Simulation summary

| formula | space group | system | theory | remark | average electron effective mass [m_0] |
|---|---|---|---|---|---|
| GST124 | - | freestanding sheet, uniaxially strained by -2% along a shortest lattice vector | r2SCAN meta-GGA | doubtful: the k-points may have missed a band edge, or a crossing of bands | 2.12 |
| ZnMn3O7 | R-3 | - | r2SCAN+U | - | 1.90 |
| Ba4CaSe5 | I4/mmm | - | LDA (VWN) | doubtful | 0.42 |
| Ce2Cu2O2TeSe | P4mm | - | r2SCAN meta-GGA | - | 1.20 |